| Compound | Space group | Theory | Result |
|---|---|---|---|
| tetragonal Cu1 Ge1 In1 S4 | I-4 | r2SCAN+rVV10 | unit cell volume (Z = 2) 296.8 Å³ |
| monoclinic molybdenum chromium aluminum silicide (MoCrAl3Si) | C2 | r²SCAN | unit cell volume (12 atoms) 172.7 Å³; volume per atom 14.39 Å³ |
| orthorhombic Ti2NbIn intermetallic | Cmmm | PBEsol | unit cell volume 142.0 Å³; number of atoms in the cell 8 |
| orthorhombic Mg3Au2Cu intermetallic | Cmmm | HSE06 | unit cell volume 205.3 Å³; number of atoms in the cell 12 |
| rhombohedral bismuth scandate (BiScO3) | R3c | SevenNet-l3i5 (machine-learned potential) | conventional cell volume (hexagonal axes) 420.6 Å³; number of formula units Z 6; volume per atom 14.02 Å³ |
| HfNbSi2C4 | P3m1 | MACE-MPA-0 (machine-learned potential) | cell volume (Z = 1) 103.6 Å³ |
| YbAgSn | P-6m2 | r²SCAN | volume of the conventional unit cell 214.0 Å³; number of atoms in the cell 9; volume per atom 23.78 Å³ |
| orthorhombic lithium metasilicate (Li2SiO3) | Cmc21 | HSE06 | cell volume V 235.2 Å³; number of formula units Z 4; volume per atom 9.800 Å³ |
| monoclinic PdInSn3 intermetallic | C2/m | r²SCAN | volume of the unit cell 492.6 Å³; number of atoms in the cell 20; volume per atom 24.63 Å³ |
| RbNa3Hg4 | Pmma | r²SCAN | volume of the unit cell 478.9 Å³; number of formula units Z 2 |
| cubic cesium silver gallium chloride (Cs2AgGaCl6) | Fm-3m | BEEF-vdW | conventional cell volume 1178 Å³; number of formula units Z 4; volume per atom 29.45 Å³ |
| orthorhombic Ag1 Hg2 I1 Te2 | Imm2 | HSE06+D3 | unit cell volume 407.2 Å³; number of formula units Z 2; volume per atom 33.93 Å³ |